When cubic LiZn(100)/tetragonal niobium arsenide (001) is calculated with r²SCAN+rVV10, the smallest cross-interface atomic separation is 2.53 Å.